| Crystal | Symmetry | Functional | Result |
|---|---|---|---|
| CdCl₆InY | P3̄1c | r²SCAN+rVV10 | modulus of rigidity 6.1 GPa; Young's modulus 16.7 GPa; Poisson's ratio ν 0.36; mass density 3.25 g cm⁻³; inverse volume compressibility 16.9 GPa; elastic anisotropy index Aᵁ 3.1 |
| AuCuK₄Sb₂ | C2/m | r²SCAN+rVV10 | average QTAIM charge of K 0.75 e; average QTAIM charge of Cu -0.19 e; average QTAIM charge of Au -0.76 e; average QTAIM charge of Sb -1.02 e |
| quadruple perovskite Cu₃Fe₄O₁₂Y | Im3̄ | r²SCAN+U shifted to the HSE06 gap | coefficient of direct absorption for 589 nm light 3.0 per μm; photovoltaic efficiency limit of a 0.5 μm film from direct optical transitions 21.1 % |
| CsMgPO₄ (caesium magnesium phosphate) | P2₁/c | r²SCAN | hole effective mass along the b axis 3.6 m_0; mh at 10° to [100] 14 m_0; hole mass 10° off the ab-plane normal 38 m_0 |